When NaDyS2 [R-3m] (at 600 K) is calculated with r2SCAN, the median group speed of heat-carrying modes in the direction of best heat conduction is 1.7 km/s and the median heat-carrier lifetime in the most thermally conductive direction is 3.7 ps.